DFT results

Calculations on DyFe2Ge2 [I4/mmm] with DFT (r2SCAN) yield an interband part of Im ε(ω) at a photon energy of 3 eV of 10 and an interband part of Im ε(ω) at a photon energy of 5 eV of 9.5.
With DFT (r2SCAN), we obtain for Sr3Al2HfO9 [P-3m1] an interband part of Im ε(ω) at a photon energy of 0.5 eV of 21, an interband part of Im ε(ω) at a photon energy of 0.75 eV of 4.9, an interband part of Im ε(ω) at a photon energy of 1 eV of 1.2, an interband part of Im ε(ω) at a photon energy of 1.25 eV of 0.52, an interband part of Im ε(ω) at a photon energy of 1.5 eV of 0.52 and an interband part of Im ε(ω) at a photon energy of 2 eV of 0.54.
Calculations on CaAu2In2 [P2_1/m] with DFT (r2SCAN) yield an interband part of Im ε(ω) at a photon energy of 0.5 eV of 40, an interband part of Im ε(ω) at a photon energy of 0.75 eV of 50, an interband part of Im ε(ω) at a photon energy of 1 eV of 44, an interband part of Im ε(ω) at a photon energy of 1.25 eV of 43, an interband part of Im ε(ω) at a photon energy of 1.5 eV of 34 and an interband part of Im ε(ω) at a photon energy of 2 eV of 23.
With DFT (r2SCAN), we obtain for Mg8In5Sn [I-4] an interband part of Im ε(ω) at a photon energy of 0.5 eV of 179, an interband part of Im ε(ω) at a photon energy of 0.75 eV of 126, an interband part of Im ε(ω) at a photon energy of 1 eV of 86, an interband part of Im ε(ω) at a photon energy of 1.25 eV of 55, an interband part of Im ε(ω) at a photon energy of 1.5 eV of 39 and an interband part of Im ε(ω) at a photon energy of 2 eV of 20.
Calculations on La2Ni4Ge3As [P4mm] with DFT (r2SCAN) yield an interband part of Im ε(ω) at a photon energy of 0.5 eV of 45, an interband part of Im ε(ω) at a photon energy of 0.75 eV of 25, an interband part of Im ε(ω) at a photon energy of 1 eV of 15, an interband part of Im ε(ω) at a photon energy of 1.25 eV of 9.7, an interband part of Im ε(ω) at a photon energy of 1.5 eV of 12 and an interband part of Im ε(ω) at a photon energy of 2 eV of 14.
With DFT (r2SCAN), we obtain for SrPtZn [P4/nmm] an interband part of Im ε(ω) at a photon energy of 3 eV of 12 and an interband part of Im ε(ω) at a photon energy of 5 eV of 3.8.
With DFT (r2SCAN), we obtain for Ru5Zn2B4 [Pbam] an interband part of Im ε(ω) at a photon energy of 3 eV of 17 and an interband part of Im ε(ω) at a photon energy of 5 eV of 9.5.
Calculations on Au5GaBi [P4/mmm] with DFT (r2SCAN) yield an interband part of Im ε(ω) at a photon energy of 0.5 eV of 95, an interband part of Im ε(ω) at a photon energy of 0.75 eV of 64, an interband part of Im ε(ω) at a photon energy of 1 eV of 58, an interband part of Im ε(ω) at a photon energy of 1.25 eV of 39, an interband part of Im ε(ω) at a photon energy of 1.5 eV of 27 and an interband part of Im ε(ω) at a photon energy of 2 eV of 17.
Calculations on Nb2Ir9Cu [P4/mmm] with DFT (r2SCAN) yield an interband part of Im ε(ω) at a photon energy of 0.5 eV of 101, an interband part of Im ε(ω) at a photon energy of 0.75 eV of 57, an interband part of Im ε(ω) at a photon energy of 1 eV of 47, an interband part of Im ε(ω) at a photon energy of 1.25 eV of 51, an interband part of Im ε(ω) at a photon energy of 1.5 eV of 42 and an interband part of Im ε(ω) at a photon energy of 2 eV of 36.
With DFT (r2SCAN), we obtain for SrNiGe [C2/m] an interband part of Im ε(ω) at a photon energy of 0.5 eV of 38, an interband part of Im ε(ω) at a photon energy of 0.75 eV of 31, an interband part of Im ε(ω) at a photon energy of 1 eV of 25, an interband part of Im ε(ω) at a photon energy of 1.25 eV of 15, an interband part of Im ε(ω) at a photon energy of 1.5 eV of 14 and an interband part of Im ε(ω) at a photon energy of 2 eV of 11.
Calculations on Hf4NiGe [I422] with DFT (r2SCAN) yield an interband part of Im ε(ω) at a photon energy of 0.5 eV of 84, an interband part of Im ε(ω) at a photon energy of 0.75 eV of 64, an interband part of Im ε(ω) at a photon energy of 1 eV of 45, an interband part of Im ε(ω) at a photon energy of 1.25 eV of 37, an interband part of Im ε(ω) at a photon energy of 1.5 eV of 26 and an interband part of Im ε(ω) at a photon energy of 2 eV of 14.
Calculations on Re3B [Cmcm] with DFT (r2SCAN) yield an interband part of Im ε(ω) at a photon energy of 0.5 eV of 88, an interband part of Im ε(ω) at a photon energy of 0.75 eV of 62, an interband part of Im ε(ω) at a photon energy of 1 eV of 42, an interband part of Im ε(ω) at a photon energy of 1.25 eV of 36, an interband part of Im ε(ω) at a photon energy of 1.5 eV of 35 and an interband part of Im ε(ω) at a photon energy of 2 eV of 32.
With DFT (r2SCAN), we obtain for Pd5SnP [P4/mmm] an interband part of Im ε(ω) at a photon energy of 3 eV of 11 and an interband part of Im ε(ω) at a photon energy of 5 eV of 6.2.
Calculations on Ta2PtS6 [C2/m] with r2SCAN+rVV10 yield an interband part of Im ε(ω) at a photon energy of 3 eV of 6.5 and an interband part of Im ε(ω) at a photon energy of 5 eV of 10.
With DFT (r2SCAN), we obtain for Sc12Cu6Sn [Im-3] an interband part of Im ε(ω) at a photon energy of 3 eV of 6.3 and an interband part of Im ε(ω) at a photon energy of 5 eV of 8.3.
With DFT (r2SCAN), we obtain for Ge3Se2S [C2/m] an interband part of Im ε(ω) at a photon energy of 3 eV of 21 and an interband part of Im ε(ω) at a photon energy of 5 eV of 4.1.
With DFT (r2SCAN), we obtain for Pt2AgZn3 [P4/mmm] an interband part of Im ε(ω) at a photon energy of 3 eV of 9.5 and an interband part of Im ε(ω) at a photon energy of 5 eV of 6.8.
With DFT (r2SCAN), we obtain for Ti3GaCN [P-3m1] an interband part of Im ε(ω) at a photon energy of 3 eV of 12 and an interband part of Im ε(ω) at a photon energy of 5 eV of 11.
With DFT (r2SCAN), we obtain for YCuGe [P6_3/mmc] an interband part of Im ε(ω) at a photon energy of 0.5 eV of 7.1, an interband part of Im ε(ω) at a photon energy of 0.75 eV of 5.8, an interband part of Im ε(ω) at a photon energy of 1 eV of 43, an interband part of Im ε(ω) at a photon energy of 1.25 eV of 43, an interband part of Im ε(ω) at a photon energy of 1.5 eV of 23 and an interband part of Im ε(ω) at a photon energy of 2 eV of 16.
Calculations on BaNbS4 [C2/c] with r2SCAN+rVV10 yield an interband part of Im ε(ω) at a photon energy of 0.5 eV of 1.8, an interband part of Im ε(ω) at a photon energy of 0.75 eV of 0.41, an interband part of Im ε(ω) at a photon energy of 1 eV of 0.16, an interband part of Im ε(ω) at a photon energy of 1.25 eV of 3.3, an interband part of Im ε(ω) at a photon energy of 1.5 eV of 5.6 and an interband part of Im ε(ω) at a photon energy of 2 eV of 3.1.
With DFT (r2SCAN), we obtain for Au2ZnGa [P4/mmm] an interband part of Im ε(ω) at a photon energy of 0.5 eV of 99, an interband part of Im ε(ω) at a photon energy of 0.75 eV of 68, an interband part of Im ε(ω) at a photon energy of 1 eV of 65, an interband part of Im ε(ω) at a photon energy of 1.25 eV of 34, an interband part of Im ε(ω) at a photon energy of 1.5 eV of 23 and an interband part of Im ε(ω) at a photon energy of 2 eV of 17.
With DFT (r2SCAN), we obtain for LaCuSi [I41md] an interband part of Im ε(ω) at a photon energy of 3 eV of 11 and an interband part of Im ε(ω) at a photon energy of 5 eV of 8.9.
Calculations on Nb2Co2Zn [P4/mbm] with DFT (r2SCAN) yield an interband part of Im ε(ω) at a photon energy of 3 eV of 26 and an interband part of Im ε(ω) at a photon energy of 5 eV of 12.
Calculations on Pd6AgZn [P4/mmm] with DFT (r2SCAN) yield an interband part of Im ε(ω) at a photon energy of 3 eV of 8.5 and an interband part of Im ε(ω) at a photon energy of 5 eV of 5.1.